Computed values

## K2SrCdP2 (Pmc21, no. 26)
r²SCAN+rVV10 results
energy above the convex hull: 0.0 meV atom⁻¹
atomization energy per atom: 2.78 eV atom⁻¹
mass per unit volume: 3.55 g cm⁻³